{"compound": "W5Sb4", "space_group": "I4/m", "method": "DFT (r2SCAN)", "real relative permittivity (n² − k²) at 633 nm": 5.7, "optical dielectric constant (imaginary part, 633 nm)": 16}
{"compound": "V₂Rh₃Ir₃", "space_group": "Amm2", "method": "DFT (r2SCAN)", "real relative permittivity (n² − k²) at 633 nm": 8.5, "optical dielectric constant (imaginary part, 633 nm)": 61}
{"compound": "Ce₂TaMoN₆", "space_group": "P2₁/c", "method": "DFT (r2SCAN)", "real relative permittivity (n² − k²) at 633 nm": 8.7, "optical dielectric constant (imaginary part, 633 nm)": 17}
{"compound": "Mg₂Au₅Zn", "space_group": "Pbam", "method": "DFT (r2SCAN)", "real relative permittivity (n² − k²) at 633 nm": -19, "optical dielectric constant (imaginary part, 633 nm)": 13}
{"compound": "CaNi₄B₄", "space_group": "P4₂/n", "method": "DFT (r2SCAN)", "real relative permittivity (n² − k²) at 633 nm": -0.84, "optical dielectric constant (imaginary part, 633 nm)": 14}
{"compound": "Ba₆Au₃N₂", "space_group": "I4/mmm", "method": "DFT (r2SCAN)", "real relative permittivity (n² − k²) at 633 nm": 1.4, "optical dielectric constant (imaginary part, 633 nm)": 4.6}
{"compound": "CaCuZn₄", "space_group": "Pmma", "method": "DFT (r2SCAN)", "real relative permittivity (n² − k²) at 633 nm": -11, "optical dielectric constant (imaginary part, 633 nm)": 15}
{"compound": "Mg14ZnGa", "space_group": "P-6m2", "method": "DFT (r2SCAN)", "real relative permittivity (n² − k²) at 633 nm": -35, "optical dielectric constant (imaginary part, 633 nm)": 14}
{"compound": "Ti₂Ru₅AlB₂", "space_group": "P4/mbm", "method": "DFT (r2SCAN)", "real relative permittivity (n² − k²) at 633 nm": 14, "optical dielectric constant (imaginary part, 633 nm)": 25}
{"compound": "Y3Pd3Ga8", "space_group": "C2/m", "method": "DFT (r2SCAN)", "real relative permittivity (n² − k²) at 633 nm": -4.9, "optical dielectric constant (imaginary part, 633 nm)": 23}
{"compound": "ZnSn", "space_group": "P63/mmc", "method": "DFT (r2SCAN)", "real relative permittivity (n² − k²) at 633 nm": -25, "optical dielectric constant (imaginary part, 633 nm)": 15}
{"compound": "BaCu₅P₃", "space_group": "Cmcm", "method": "DFT (r2SCAN)", "real relative permittivity (n² − k²) at 633 nm": 7.7, "optical dielectric constant (imaginary part, 633 nm)": 9.6}